First-principles data

We ran r2SCAN+U on KFe(SeO4)2 [R-3] and found that its energy above the convex hull is 6 meV atom⁻¹ and its theoretical density is 3.61 g/cm³.

When Sr7NiGa16Te16Se16 [P2] is calculated with HSEsol, the theoretical density is 5.23 g/cm³ and the signed distance to the hull of all other phases (positive above) is 47 meV atom⁻¹.

When O vacancy in Sr4AlNbO8 [P21/c] (site 4e at 0.05 0.71 0.87) is calculated with r2SCAN with HSE06 band edges (remark: further charges may be stable), the transition level ε(2+/+) measured down from the CBM is 1.36 eV.

We ran r2SCAN+rVV10 with HSE06 band edges on a phosphorus monovacancy in Zn4(P2S6)3 [C2/m] (site 4i at 0.02 0 0.85, in the growth that favours it most) and found that its formation energy at the VBM for charge state +2 is 1.41 eV, its formation energy at the VBM for charge state +1 is 0.63 eV, its formation energy at the VBM for charge state 0 is 2.03 eV and its formation energy at the VBM for charge state -1 is 3.72 eV.